orthorhombic TaW2 (space group Fmmm) was studied in PBEsol, where its unit cell volume (12 atoms) equals 194.5 Å³.